DFT results

PtRbCsCl6 in F-43m was studied in PET-OMat-S (machine-learned potential), where its conventional cell volume equals 1129 Å³ and its number of formula units Z equals 4.